Calculations on Ga$_{0.3125}$In$_{0.6875}$As/In$_{0.8125}$Al$_{0.1875}$As$_{0.1875}$P$_{0.8125}$ grown on InP(001) with HSE06 with spin–orbit coupling yield a conduction-band edge of In0.8125Al0.1875As0.1875P0.8125 above that of Ga0.3125In0.6875As of 0.575 eV, a valence-band edge of Ga0.3125In0.6875As above that of In0.8125Al0.1875As0.1875P0.8125 of 0.467 eV, a calculated energy gap of Ga0.3125In0.6875As of 0.477 eV and a calculated energy gap of In$_{0.8125}$Al$_{0.1875}$As$_{0.1875}$P$_{0.8125}$ of 1.52 eV.
Calculations on Si/Ge$_{0.75}$Si$_{0.25}$ grown on Si$_{0.625}$Ge$_{0.375}$(001) with HSE06 with spin–orbit coupling yield a conduction-band edge of Ge0.75Si0.25 above that of Si of 0.508 eV, a valence-band edge of Si above that of Ge0.75Si0.25 of -0.593 eV, a calculated energy gap of Si of 0.875 eV and a calculated energy gap of Ge0.75Si0.25 of 0.790 eV.
With HSE06 with spin–orbit coupling, we obtain for In$_{0.1875}$Al$_{0.625}$Ga$_{0.1875}$As$_{0.375}$P$_{0.625}$/GaP$_{0.1875}$As$_{0.8125}$ grown on GaAs(001) a conduction-band edge of GaP0.1875As0.8125 above that of In0.1875Al0.625Ga0.1875As0.375P0.625 of 0.00432 eV, a valence-band edge of In0.1875Al0.625Ga0.1875As0.375P0.625 above that of GaP0.1875As0.8125 of -0.532 eV, a calculated energy gap of In$_{0.1875}$Al$_{0.625}$Ga$_{0.1875}$As$_{0.375}$P$_{0.625}$ of 1.99 eV and a calculated energy gap of GaP0.1875As0.8125 of 1.46 eV.
Calculations on Pb0.5Ca0.5SnO3/Sr0.5Ba0.5TiO3 grown on Sr0.5Ba0.5TiO3(001) with a dielectric-dependent hybrid with spin–orbit coupling (remark: this method failed a lab check: barrier for electrons) yield a conduction-band edge of Sr0.5Ba0.5TiO3 above that of Pb0.5Ca0.5SnO3 of -0.680 eV.
Calculations on Ga$_{0.9375}$Al$_{0.0625}$As/Al$_{0.5}$Ga$_{0.5}$As$_{0.6875}$P$_{0.3125}$ grown on GaAs(001) with HSE06 with spin–orbit coupling yield a conduction-band edge of Al0.5Ga0.5As0.6875P0.3125 above that of Ga0.9375Al0.0625As of 0.164 eV, a valence-band edge of Ga0.9375Al0.0625As above that of Al0.5Ga0.5As0.6875P0.3125 of 0.349 eV, a calculated energy gap of Ga0.9375Al0.0625As of 1.373 eV and a calculated energy gap of Al$_{0.5}$Ga$_{0.5}$As$_{0.6875}$P$_{0.3125}$ of 1.886 eV.
With HSE06 with spin–orbit coupling, we obtain for Ga$_{0.875}$Al$_{0.125}$As/Ga$_{0.5}$In$_{0.5}$P grown on GaAs(110) a conduction-band edge of Ga0.5In0.5P above that of Ga0.875Al0.125As of 0.106 eV, a valence-band edge of Ga0.875Al0.125As above that of Ga0.5In0.5P of 0.399 eV, a calculated energy gap of Ga0.875Al0.125As of 1.441 eV and a calculated energy gap of Ga0.5In0.5P of 1.945 eV.
Calculations on SrTiO$_3$/Sr$_{0.5}$Ba$_{0.5}$TiO$_3$ grown on KTaO$_3$(001) with a dielectric-dependent hybrid with spin–orbit coupling (remark: this method failed a lab check: barrier for electrons) yield a conduction-band edge of Sr0.5Ba0.5TiO3 above that of SrTiO3 of -0.159 eV.
Calculations on Zn0.1875Cd0.8125Se/Cd0.5Mg0.5S0.5Se0.1875Te0.3125 on InP(001) with HSE06 with spin–orbit coupling yield a conduction-band edge of Cd$_{0.5}$Mg$_{0.5}$S$_{0.5}$Se$_{0.1875}$Te$_{0.3125}$ above that of Zn$_{0.1875}$Cd$_{0.8125}$Se of 0.611 eV, a valence-band edge of Zn$_{0.1875}$Cd$_{0.8125}$Se above that of Cd$_{0.5}$Mg$_{0.5}$S$_{0.5}$Se$_{0.1875}$Te$_{0.3125}$ of -0.00164 eV, a calculated energy gap of Zn$_{0.1875}$Cd$_{0.8125}$Se of 1.46 eV and a calculated energy gap of Cd$_{0.5}$Mg$_{0.5}$S$_{0.5}$Se$_{0.1875}$Te$_{0.3125}$ of 2.07 eV.
Calculations on SrTiO3/LaSc0.5Al0.5O3 grown on LaSc0.5Al0.5O3(001) with a dielectric-dependent hybrid with spin–orbit coupling (remark: this method failed a lab check: barrier for electrons) yield a conduction-band edge of LaSc0.5Al0.5O3 above that of SrTiO3 of 2.599 eV.
Calculations on β-Ga1.75In0.25O3/β-Ga1.75Al0.25O3 grown on β-Ga1.75Al0.25O3(010) with a dielectric-dependent hybrid with spin–orbit coupling yield a conduction-band edge of β-Ga1.75Al0.25O3 above that of β-Ga1.75In0.25O3 of 0.481 eV, a calculated energy gap of β-Ga1.75In0.25O3 of 4.877 eV and a calculated energy gap of β-Ga1.75Al0.25O3 of 5.310 eV.
Calculations on Al0.875Ga0.125Sb/InAs0.9375P0.0625 on Al0.875Ga0.125Sb(001) with HSE06 with spin–orbit coupling yield a conduction-band edge of InAs$_{0.9375}$P$_{0.0625}$ above that of Al$_{0.875}$Ga$_{0.125}$Sb of -1.417 eV, a valence-band edge of Al$_{0.875}$Ga$_{0.125}$Sb above that of InAs$_{0.9375}$P$_{0.0625}$ of 0.172 eV, a calculated energy gap of Al$_{0.875}$Ga$_{0.125}$Sb of 1.470 eV and a calculated energy gap of InAs$_{0.9375}$P$_{0.0625}$ of 0.225 eV.
Calculations on InAs/Al0.875Ga0.125As0.3125Sb0.6875 on GaSb(001) with HSE06 with spin–orbit coupling yield a conduction-band edge of Al$_{0.875}$Ga$_{0.125}$As$_{0.3125}$Sb$_{0.6875}$ above that of InAs of 1.21 eV, a valence-band edge of InAs above that of Al$_{0.875}$Ga$_{0.125}$As$_{0.3125}$Sb$_{0.6875}$ of -0.151 eV, a calculated energy gap of InAs of 0.263 eV and a calculated energy gap of Al$_{0.875}$Ga$_{0.125}$As$_{0.3125}$Sb$_{0.6875}$ of 1.32 eV.
Calculations on In$_{0.25}$Ga$_{0.75}$As$_{0.1875}$Sb$_{0.8125}$/In$_{0.25}$Al$_{0.75}$As$_{0.1875}$Sb$_{0.8125}$ grown on AlSb(001) with HSE06 with spin–orbit coupling yield a conduction-band edge of In$_{0.25}$Al$_{0.75}$As$_{0.1875}$Sb$_{0.8125}$ above that of In$_{0.25}$Ga$_{0.75}$As$_{0.1875}$Sb$_{0.8125}$ of 0.794 eV, a valence-band edge of In$_{0.25}$Ga$_{0.75}$As$_{0.1875}$Sb$_{0.8125}$ above that of In$_{0.25}$Al$_{0.75}$As$_{0.1875}$Sb$_{0.8125}$ of 0.359 eV, a calculated energy gap of In$_{0.25}$Ga$_{0.75}$As$_{0.1875}$Sb$_{0.8125}$ of 0.260 eV and a calculated energy gap of In$_{0.25}$Al$_{0.75}$As$_{0.1875}$Sb$_{0.8125}$ of 1.41 eV.
With HSE06 with spin–orbit coupling, we obtain for Ga0.875In0.125N/GaN grown on Ga0.875In0.125N(0001) a conduction-band edge of GaN above that of Ga0.875In0.125N of 0.291 eV, a calculated energy gap of Ga0.875In0.125N of 2.689 eV and a calculated energy gap of GaN of 3.040 eV.
With HSE06 with spin–orbit coupling, we obtain for Ga$_{0.0625}$Al$_{0.9375}$N/Ga$_{0.375}$Al$_{0.625}$N grown on AlN(0001) a conduction-band edge of Ga0.375Al0.625N above that of Ga0.0625Al0.9375N of -0.502 eV, a calculated energy gap of Ga0.0625Al0.9375N of 5.474 eV and a calculated energy gap of Ga0.375Al0.625N of 4.692 eV.
Calculations on β-Al0.5In0.25Ga1.25O3/β-Ga1.75Al0.25O3 grown on β-Ga1.75Al0.25O3($\bar{2}$01) with a dielectric-dependent hybrid with spin–orbit coupling yield a conduction-band edge of β-Ga1.75Al0.25O3 above that of β-Al0.5In0.25Ga1.25O3 of -0.082 eV, a calculated energy gap of β-Al$_{0.5}$In$_{0.25}$Ga$_{1.25}$O$_3$ of 5.229 eV and a calculated energy gap of β-Ga1.75Al0.25O3 of 5.306 eV.
Calculations on In$_{0.3125}$Al$_{0.6875}$As$_{0.6875}$Sb$_{0.3125}$/InP grown on InP(110) with HSE06 with spin–orbit coupling yield a conduction-band edge of InP above that of In$_{0.3125}$Al$_{0.6875}$As$_{0.6875}$Sb$_{0.3125}$ of -0.588 eV, a valence-band edge of In$_{0.3125}$Al$_{0.6875}$As$_{0.6875}$Sb$_{0.3125}$ above that of InP of 0.515 eV, a calculated energy gap of In$_{0.3125}$Al$_{0.6875}$As$_{0.6875}$Sb$_{0.3125}$ of 1.46 eV and a calculated energy gap of InP of 1.38 eV.
With HSE06 with spin–orbit coupling, we obtain for AlP$_{0.4375}$As$_{0.5625}$/Al$_{0.6875}$In$_{0.3125}$P grown on GaAs(001) a conduction-band edge of Al0.6875In0.3125P above that of AlP0.4375As0.5625 of 0.071 eV, a valence-band edge of AlP0.4375As0.5625 above that of Al0.6875In0.3125P of 0.102 eV, a calculated energy gap of AlP0.4375As0.5625 of 1.914 eV and a calculated energy gap of Al0.6875In0.3125P of 2.087 eV.
Calculations on Ga$_{0.1875}$In$_{0.8125}$As/Al$_{0.5625}$Ga$_{0.4375}$As$_{0.5}$Sb$_{0.5}$ grown on InP(001) with HSE06 with spin–orbit coupling yield a conduction-band edge of Al0.5625Ga0.4375As0.5Sb0.5 above that of Ga0.1875In0.8125As of 1.16 eV, a valence-band edge of Ga0.1875In0.8125As above that of Al0.5625Ga0.4375As0.5Sb0.5 of -0.0578 eV, a calculated energy gap of Ga0.1875In0.8125As of 0.421 eV and a calculated energy gap of Al$_{0.5625}$Ga$_{0.4375}$As$_{0.5}$Sb$_{0.5}$ of 1.53 eV.
With HSE06 with spin–orbit coupling, we obtain for Ga$_{0.25}$Al$_{0.75}$As/AlSb$_{0.125}$P$_{0.875}$ grown on GaAs$_{0.25}$P$_{0.75}$(110) a conduction-band edge of AlSb0.125P0.875 above that of Ga0.25Al0.75As of -0.156 eV, a valence-band edge of Ga0.25Al0.75As above that of AlSb0.125P0.875 of 0.302 eV, a calculated energy gap of Ga0.25Al0.75As of 1.469 eV and a calculated energy gap of AlSb0.125P0.875 of 1.614 eV.
Calculations on GaSb/Al$_{0.875}$Ga$_{0.125}$As$_{0.3125}$Sb$_{0.6875}$ grown on GaSb(001) with HSE06 with spin–orbit coupling yield a conduction-band edge of Al$_{0.875}$Ga$_{0.125}$As$_{0.3125}$Sb$_{0.6875}$ above that of GaSb of 0.260 eV, a valence-band edge of GaSb above that of Al$_{0.875}$Ga$_{0.125}$As$_{0.3125}$Sb$_{0.6875}$ of 0.474 eV, a calculated energy gap of GaSb of 0.589 eV and a calculated energy gap of Al$_{0.875}$Ga$_{0.125}$As$_{0.3125}$Sb$_{0.6875}$ of 1.323 eV.
With HSE06 with spin–orbit coupling, we obtain for In$_{0.3125}$Ga$_{0.6875}$P$_{0.875}$Sb$_{0.125}$/Al$_{0.875}$Ga$_{0.125}$As$_{0.75}$P$_{0.25}$ grown on GaAs(001) a conduction-band edge of Al$_{0.875}$Ga$_{0.125}$As$_{0.75}$P$_{0.25}$ above that of In$_{0.3125}$Ga$_{0.6875}$P$_{0.875}$Sb$_{0.125}$ of -0.144 eV, a valence-band edge of In$_{0.3125}$Ga$_{0.6875}$P$_{0.875}$Sb$_{0.125}$ above that of Al$_{0.875}$Ga$_{0.125}$As$_{0.75}$P$_{0.25}$ of 0.463 eV, a calculated energy gap of In$_{0.3125}$Ga$_{0.6875}$P$_{0.875}$Sb$_{0.125}$ of 1.612 eV and a calculated energy gap of Al$_{0.875}$Ga$_{0.125}$As$_{0.75}$P$_{0.25}$ of 1.932 eV.
With HSE06 with spin–orbit coupling, we obtain for Ga$_{0.375}$Al$_{0.625}$As/Ga$_{0.9375}$In$_{0.0625}$As grown on GaAs(001) a conduction-band edge of Ga0.9375In0.0625As above that of Ga0.375Al0.625As of -0.380 eV, a valence-band edge of Ga0.375Al0.625As above that of Ga0.9375In0.0625As of -0.383 eV, a calculated energy gap of Ga0.375Al0.625As of 1.955 eV and a calculated energy gap of Ga0.9375In0.0625As of 1.191 eV.
With HSE06 with spin–orbit coupling, we obtain for Ge/In$_{0.0625}$Ga$_{0.9375}$As$_{0.6875}$P$_{0.3125}$ grown on Ge(110) (remark: this method failed a lab check: barrier for electrons) a conduction-band edge of In$_{0.0625}$Ga$_{0.9375}$As$_{0.6875}$P$_{0.3125}$ above that of Ge of 0.061 eV.
With HSE06 with spin–orbit coupling, we obtain for Ga$_{0.0625}$In$_{0.9375}$As/In$_{0.6875}$Ga$_{0.3125}$As$_{0.625}$Sb$_{0.375}$ grown on GaSb(001) a conduction-band edge of In0.6875Ga0.3125As0.625Sb0.375 above that of Ga0.0625In0.9375As of 0.222 eV, a valence-band edge of Ga0.0625In0.9375As above that of In0.6875Ga0.3125As0.625Sb0.375 of -0.302 eV, a calculated energy gap of Ga0.0625In0.9375As of 0.241 eV and a calculated energy gap of In$_{0.6875}$Ga$_{0.3125}$As$_{0.625}$Sb$_{0.375}$ of 0.160 eV.
Calculations on Hg0.4375Cd0.5625S0.0625Se0.9375/ZnTe on ZnTe(001) with HSE06 with spin–orbit coupling yield a conduction-band edge of ZnTe above that of Hg$_{0.4375}$Cd$_{0.5625}$S$_{0.0625}$Se$_{0.9375}$ of 1.835 eV, a valence-band edge of Hg$_{0.4375}$Cd$_{0.5625}$S$_{0.0625}$Se$_{0.9375}$ above that of ZnTe of -0.482 eV, a calculated energy gap of Hg$_{0.4375}$Cd$_{0.5625}$S$_{0.0625}$Se$_{0.9375}$ of 0.637 eV and a calculated energy gap of ZnTe of 1.989 eV.
With a dielectric-dependent hybrid with spin–orbit coupling, we obtain for CaZrO$_3$/BaTiO$_3$ grown on KTaO$_3$(001) (remark: this method failed a lab check: barrier for electrons) a conduction-band edge of BaTiO$_3$ above that of CaZrO$_3$ of -2.164 eV.
With HSE06 with spin–orbit coupling, we obtain for Ga$_{0.5}$In$_{0.5}$As/Al$_{0.125}$Ga$_{0.875}$As$_{0.625}$Sb$_{0.375}$ grown on InP(001) a conduction-band edge of Al0.125Ga0.875As0.625Sb0.375 above that of Ga0.5In0.5As of 0.443 eV, a valence-band edge of Ga0.5In0.5As above that of Al0.125Ga0.875As0.625Sb0.375 of -0.286 eV, a calculated energy gap of Ga0.5In0.5As of 0.652 eV and a calculated energy gap of Al$_{0.125}$Ga$_{0.875}$As$_{0.625}$Sb$_{0.375}$ of 0.809 eV.
With a dielectric-dependent hybrid with spin–orbit coupling, we obtain for β-Ga1.75Al0.25O3/β-Al0.75In0.5Ga0.75O3 grown on β-Ga1.75Al0.25O3(001) a conduction-band edge of β-Al0.75In0.5Ga0.75O3 above that of β-Ga1.75Al0.25O3 of -0.162 eV, a calculated energy gap of β-Ga1.75Al0.25O3 of 5.30 eV and a calculated energy gap of β-Al$_{0.75}$In$_{0.5}$Ga$_{0.75}$O$_3$ of 4.99 eV.